Simulation summary

Na5InO4 in Pmmn / r²SCAN / total magnetic moment per atom: 0.0 μ_B/atom
magnesium dibromide (MgBr$_2$) in Ibam / r²SCAN+rVV10 / total magnetic moment per atom: 0.0 μ_B/atom
Fe2VO4 in R3m / r²SCAN / total magnetic moment per atom: 0.3 μ_B/atom [experiment: Fe2VO4 (spinel, Fd-3m): saturation moment per atom = 0.103 μB (4.2 K)]
As$_4$O$_9$F$_2$ in I4/m / r²SCAN+rVV10 / total magnetic moment per atom: 0.0 μ_B/atom
Si$_3$As$_4$O$_{12}$ in R3 / PBE / total magnetic moment per atom: 0.0 μ_B/atom
Ca2AlVO6 in P21/c / r²SCANh / total magnetic moment per atom: 0.0 μ_B/atom
PtPoO$_4$ in P2$_1$/m / r²SCAN+rVV10 / total magnetic moment per atom: 0.0 μ_B/atom
LiCaGa intermetallic in Pnma / PBEsol / total magnetic moment per atom: 0.0 μ_B/atom
orthorhombic perovskite zinc metagermanate / r²SCAN / total magnetic moment per atom: 0.0 μ_B/atom
copper nickel fluoride CuNi$_2$F$_6$ in P4$_2$/mnm / r²SCAN / total magnetic moment per atom: 0.0 μ_B/atom
titanium iridium boride TiIr$_3$B in Pm-3m / r²SCAN (remark: the magnetic order is undecided) / total magnetic moment per atom: 0.0 μ_B/atom
PbSbO$_2$I in Cmcm / HSE06 / total magnetic moment per atom: 0.0 μ_B/atom
caesium nitrite (CsNO$_2$) in Amm2 / r²SCAN+rVV10 / total magnetic moment per atom: 0.0 μ_B/atom
yttrium manganate (YMnO$_3$) in P2$_1$/m / r²SCAN+U+rVV10 / total magnetic moment per atom: 0.0 μ_B/atom [experiment: YMnO3 (hexagonal, P63cm): saturation moment per atom = 0.04 μB (in a saturating field, average per Mn over oxygen-deficient strained film on Al2O3 with coexisting ferromagnetic and antiferromagnetic regions, SQUID magnetometry)]
tungsten aluminum silicide W$_9$Al$_2$Si in P4$_2$/mmc / r²SCAN / total magnetic moment per atom: 0.0 μ_B/atom
ZrIBr in R-3m / PBE / total magnetic moment per atom: 0.0 μ_B/atom